Simulation summary

Task: estimate the DFT (r2SCAN) result for CmFe4P12 in #204.
Answer: unit cell volume (34 atoms) 468.5 Å³ and volume per atom 13.78 Å³

Q: What does PET-MAD-S 1.6 (machine-learned potential) give for TaNb4CrN6 in #156?
A: The unit cell volume (12 atoms) is 125.9 Å³ and the volume per atom is 10.49 Å³.

Q: What does MACE-MPA-0 (machine-learned potential) give for Pb3Sn3S2Te4 in #99?
A: The unit cell volume (Z = 1) is 379.8 Å³ and the volume per atom is 31.65 Å³.

Task: estimate the r2SCAN+rVV10 result for Cs2TlAgCl6 in Fm-3m.
Answer: unit cell volume 1162 Å³ and number of formula units Z 4

Q: What does r2SCAN+U+rVV10 give for fairfieldite (Ca2Mn(PO4)2·2H2O)?
A: The unit cell volume is 190.0 Å³ and the number of atoms in the cell is 19.

Q: What does PET-OMAD-S+D3(BJ) (machine-learned potential) give for Sr4As2HBr in R-3m?
A: The unit cell volume (hexagonal axes) is 654.3 Å³ and the number of atoms in the cell is 24.

Q: What does DFT (PBEsol) give for Sc6FeZn2 in #139?
A: The unit cell volume (18 atoms) is 348.1 Å³ and the volume per atom is 19.34 Å³.

Q: What does MS0 give for Sn4CO in P2/m?
A: The unit cell volume is 113.8 Å³, the number of atoms in the cell is 6 and the volume per atom is 18.97 Å³.

Q: What does DFT (r2SCAN) give for Y4Ge in I4/mmm?
A: The unit cell volume is 332.8 Å³ and the number of formula units Z is 2.

Q: What does r2SCAN+rVV10 give for Ta4Ru2NiPdSn4 in #82?
A: The unit cell volume is 456.4 Å³, the number of formula units Z is 2 and the volume per atom is 19.02 Å³.

Task: estimate the DFT (PBE) result for Pt3Cd in #65.
Answer: unit cell volume 131.2 Å³ and number of atoms in the cell 8

Q: What does AM05 give for K2CaSn2S4 in #12?
A: The unit cell volume (Z = 2) is 549.8 Å³ and the volume per atom is 30.54 Å³.